Calculated properties

According to HSE06, Cu2Ga2Te3S (C2) has a calculated minimum direct band gap of 1.48 eV. At the r2SCAN level, AlFeHfRh (F-43m, cubic) (at 600 K) shows a percentage ratio of third-order to harmonic forces under classical thermal sampling of 15, a four-phonon percentage of the total scattering rate of heat-carrying phonons of 5 and a percentage of κ_lat carried by phonon coherences of 1.